Task: estimate the DFT (r2SCAN) result for cubic SnTiBa$_2$O$_6$ (Fm$\bar{3}$m).
Answer: cell volume 536.2 Å³ and number of atoms in the cell 40

Task: estimate the DFT (r2SCAN) result for orthorhombic copper gallium disulfide (Pmn2$_1$).
Answer: cell volume (8 atoms) 150.3 Å³

Q: What does hybrid DFT (HSE06) give for tetragonal MoKCs$_2$Br$_4$Cl$_2$ (I4/mmm)?
A: The cell volume (20 atoms) is 723.4 Å³.

Q: What does SevenNet-l3i5 (machine-learned potential) give for RuCoAg2 (Fm-3m)?
A: The cell volume (Z = 4) is 246.8 Å³.

Task: estimate the DFT (r2SCAN) result for Pt5Si2 (Immm).
Answer: cell volume (Z = 4) 441.6 Å³ and volume per atom 15.77 Å³

Task: estimate the r2SCAN+U result for rhombohedral NiCsAsO$_4$ (R$\bar{3}$).
Answer: cell volume (hexagonal axes) 693.8 Å³ and number of formula units Z 6

Task: estimate the PET-OMat-S (machine-learned potential) result for trigonal AlGa$_2$As$_2$Sb (P3m1).
Answer: cell volume (Z = 1) 154.5 Å³

Task: estimate the HSE06+D3 result for monoclinic SbAlI$_6$ (C2/m).
Answer: cell volume (Z = 4) 1478 Å³ and volume per atom 46.17 Å³

Task: estimate the DFT (r2SCAN) result for hexagonal ScB$_3$C$_3$ (P$\bar{6}$2m).
Answer: cell volume 71.75 Å³ and number of formula units Z 1

Task: estimate the PET-OMat-S (machine-learned potential) result for rhombohedral GaIn$_3$As$_4$ (R3m).
Answer: cell volume (hexagonal axes) 677.4 Å³ and number of formula units Z 3

Q: What does DFT-PBEsol give for tetragonal MoWTa$_4$ (P4/mmm)?
A: The cell volume is 101.0 Å³ and the number of formula units Z is 1.

Q: What does DFT-PBE give for monoclinic In$_2$BAsSb$_2$ (Pm)?
A: The cell volume is 331.3 Å³ and the number of atoms in the cell is 12.

Task: estimate the DFT-PBEsol result for rhombohedral AlPt$_2$Co (R3m).
Answer: cell volume (hexagonal axes) 163.3 Å³ and number of atoms in the cell 12

Q: What does rev-vdW-DF2 give for Zn2In4Se5S3 (Pm)?
A: The cell volume is 353.9 Å³ and the number of atoms in the cell is 14.

Task: estimate the DFT (r2SCAN) result for Ta3Ir4Ag (P4/mmm).
Answer: cell volume (Z = 1) 128.9 Å³

Task: estimate the DFT-PBEsol result for hexagonal Li$_6$CSe (P$\bar{6}$m2) (remark: doubtful).
Answer: cell volume 104.0 Å³ and number of formula units Z 1